Rb2Zn2ThSe3S2 (Cmcm) was studied in r2SCAN meta-GGA, where its M_tot equals 0.00 μB per formula unit. Within r2SCAN+U, MgMn6SiO12 (I4_1/acd) is found to have a M_tot of 24.0 μB per formula unit.